## AuBa2IrN (space group P4/mmm, no. 123)
r2SCAN+rVV10 results
principal EFG component V_zz at the Ba site: -21.4 ×10²¹ V/m²
electric field gradient asymmetry η at the barium nucleus: 0.12
Ba quadrupolar coupling constant C_Q (absolute value): 122 MHz
frequency of the uppermost Ba NQR line: 61.3 MHz
principal EFG component V_zz at the N site: -4.20 ×10²¹ V/m²
electric field gradient asymmetry η at the nitrogen nucleus: 0.00